Simulation summary

## (102) CoNi3Si8 surface (I4/mmm), NM calculation
r2SCAN results
work function: 4.9 eV

## Pt2Au, (0001) film, parent-cubic {111} orientation, thickness of about 14 Å, with replacement of the outermost platinum by palladium
PBEsol results
work function: 5.4 eV

## (101) LuZrSb surface (I4/mmm), outermost layer Sb, subsurface Zr
r2SCAN results
work function: 4.2 eV

## (302) HfZrO surface (P21/c)
r2SCAN results
work function: 3.2 eV

## (21-2) Nb3S5 surface (P1), outermost layer NbS5, subsurface 5 Nb
r2SCAN results
work function: 4.2 eV

## (20-21) NiAs-type scandium monotelluride surface (P63/mmc)
r2SCAN results
work function: 3.1 eV

## (102) Cu2BeSnSe4 surface (I-4), outermost layer half a plane of Se, subsurface Cu2BeSnSe
r2SCAN results
work function: 5.4 eV

## LaIrIn2 (Cmcm), (010) surface
r2SCAN results
work function: 3.1 eV